According to PBEsol, AlNbO4 (P2/c, No. 13) has a unit cell volume of 120.2 Å³, a number of atoms in the cell of 12 and a volume per atom of 10.02 Å³. According to MACE-MPA-0 (machine-learned potential), Hf (P6/mmm, No. 191) has a volume of the unit cell of 66.83 Å³ and a number of atoms in the cell of 3. According to r2SCAN, WMoAl10 (P312, No. 149) has a unit cell volume of 181.0 Å³ and a number of atoms in the cell of 12. At the BEEF-vdW level, LaZr2Pd2 (I4/mmm, No. 139) shows a unit-cell volume of 242.1 Å³ and a number of formula units Z of 2. According to PET-OMAD-S (machine-learned potential), Cs2LiAlI6 (P4/mmm) has a unit cell volume of 382.6 Å³, a number of atoms in the cell of 10 and a volume per atom of 38.26 Å³. According to r2SCAN+D3(BJ), SiBiTe3 (P-31m, No. 162) has a unit cell volume of 336.8 Å³ and a number of atoms in the cell of 10. According to MACE-MPA-0 (machine-learned potential), Ta3CN2 (Imm2) has a cell volume V of 277.3 Å³ and a number of atoms in the cell of 24. According to LDA, DyY (P-6m2, No. 187) has a unit cell volume (Z = 1) of 57.65 Å³. According to r2SCAN+rVV10, CuSbTe2 (Pnma, No. 62) has a conventional cell volume of 457.3 Å³ and a number of atoms in the cell of 16. According to HSE06, LiNi2IO6 (R3, No. 146) has a conventional cell volume (hexagonal axes, 30 atoms) of 316.1 Å³. At the PBEsol level, BaHBr2 (Pm) shows a unit cell volume (8 atoms) of 233.4 Å³ and a volume per atom of 29.17 Å³. At the r2SCAN+rVV10 level, Sn2ClF3 (Cmcm) shows a volume of the conventional unit cell (Z = 4) of 477.8 Å³. At the PBEsol level, Ga2S3 (R-3c, No. 167) shows a conventional cell volume (hexagonal axes, 30 atoms) of 538.6 Å³. According to PBE, Hf3Ni4Ge4 (Immm, No. 71) has a volume of the unit cell (22 atoms) of 329.1 Å³. At the MACE-MPA-0 (machine-learned potential) level, WHfCAl (R3m) shows a conventional cell volume (hexagonal axes, Z = 3) of 180.2 Å³. According to LDA, K4SiGeP4 (I222, No. 23) has a cell volume V of 520.9 Å³ and a number of formula units Z of 2. According to PBE, CaPt (P63/mmc, No. 194) has a unit cell volume of 98.76 Å³ and a number of formula units Z of 2. At the PBEsol level, YMn2AlC (Cmcm, No. 63) shows a cell volume V of 278.4 Å³ and a number of formula units Z of 4. According to r2SCAN+U+rVV10, KLiMnBr4 (P21/m, No. 11) has a conventional cell volume (Z = 2) of 409.4 Å³. According to EAM (force field), Pt5Cu7 (Cmmm) has a cell volume of 302.0 Å³ and a number of atoms in the cell of 24. According to vdW-DF-cx, Mg2Co3O5 (I-4m2, No. 119) has a conventional cell volume of 228.4 Å³, a number of atoms in the cell of 20 and a volume per atom of 11.42 Å³. At the r2SCAN+U level, Fe5O(PO4)3 (P-1) shows a unit cell volume (42 atoms) of 504.0 Å³. According to r2SCAN+U, NiIr2F8 (C2/m, No. 12) has a conventional cell volume (Z = 2) of 258.1 Å³. According to r2SCAN, TaNi2B2 (I4/mmm) has a unit cell volume of 95.80 Å³ and a number of formula units Z of 2.